DFT results

PbRb$_2$SeS in P2$_1$/m by r2SCAN+rVV10 -> centre of gravity of the occupied Se 4p states with respect to the top of the valence band -1.47 eV, 3p-projected electron count per S site in the occupied bands 5.1, centre of gravity of the occupied S 3p states with respect to the top of the valence band -1.38 eV
L12-ordered IrMn$_3$, at 300 K by DFT (r2SCAN) (remark: These force constants put the top of the spectrum at 283 cm⁻¹, where frozen waves give 303, so the fit is doubtful; metallic, and in good metals electrons carry most of the heat; the lattice part leaves out scattering by electrons, so may be too high) -> lattice thermal conductivity κ$_L$ 12 W/m·K, κ$_L$ (isotopically pure) 12 W/m·K, phonon thermal conductivity κ$_{ph}$ in grains of size 100 nm 9.0 W/m·K, phonon thermal diffusivity 4.3 mm²/s, constant-volume heat capacity 2.78 MJ/(m³ K), heat-capacity-weighted mean anharmonic linewidth relative to frequency (%) 0.83
olivine-type GaYCaO$_4$(121) surface in Pnma by DFT (r2SCAN) -> surface energy σ 1.16 J/m2
Al$_2$Ir$_2$Ca in P4/mbm, 193Ir Mössbauer parameters by DFT (r2SCAN) -> Ir Mössbauer shift δ (w.r.t. Ir metal) 0.33 mm/s
Ga$_{10}$AuLa$_2$ in I4/mmm by DFT (r2SCAN) (remark: metallic, and in good metals electrons carry most of the heat) -> B/G 2.27, P-wave velocity V$_P$ 4.09 km/s, transverse elastic wave velocity v$_t$ 2.16 km/s, v$_m$ 2.41 km/s, T$_D$ 265 K, minimum lattice thermal conductivity κ$_{min}$ 0.63 W/m·K
AgPt$_6$Pd in Amm2 by DFT (r2SCAN) -> enthalpy of formation 0.03 eV per atom
TlTi$_2$C MAX phase by DFT (r2SCAN) -> DOS at the Fermi level 0.28 per eV per atom
1L-MoSSe/1L-ZrSe$_2$ by HSE06 with r2SCAN's spin-orbit shift -> computed E$_g$(ZrSe$_2$) 1.08 eV, computed E$_g$(MoSSe) 1.94 eV
SnCr$_2$MgSe$_6$ in R3 by hybrid DFT (HSE06) -> computed energy band gap 0.94 eV
Al$_2$CoCu$_2$Nb in Pmma, +2% uniaxial strain along [010] by r2SCAN+rVV10 -> computed energy band gap 0.00 eV
CoMn$_4$V$_5$ in P4/mmm by DFT (r2SCAN) -> ω$_p$ 3.46 eV, root-mean-square Fermi velocity 3.48 ×10⁵ m/s, ρλ 16.5 ×10⁻¹⁶ Ω m², minimum plasma energy ħω_p 2.61 eV, ħω_p (max) 3.81 eV, figure of merit ρλ along the optimal transport axis 14.1 ×10⁻¹⁶ Ω m²
rhodonite (manganese(II) metasilicate) by r2SCAN+U -> Curie–Weiss temperature -29 K [measured: Curie-Weiss temperature = -45 K (triclinic)]
hexagonal TaB$_2$(10$\bar{1}$2) deposited on orthorhombic Ba$_2$PdF$_6$(100) by r2SCAN+rVV10 with HSE06 band edges (remark: this method failed a lab check: a barrier's change between two metals on one substrate) -> Schottky barrier Φ$_n$ 1.13 eV, Schottky barrier Φ$_p$ 2.90 eV
cubic ScSb(100) on an orthorhombic Na$_2$PtO$_2$(010) substrate by r2SCAN+rVV10 (remark: this method failed a lab check: work of separation) -> work of separation 0.919 J/m2
ZnCo$_8$Zr$_3$ in R3m by DFT (r2SCAN) -> magnetic moment on the zinc atom -0.03 Bohr magnetons
i-MAX Ga$_3$Mo$_4$Lu$_2$C$_3$(310) surface by DFT (r2SCAN) -> electron work function 4.07 eV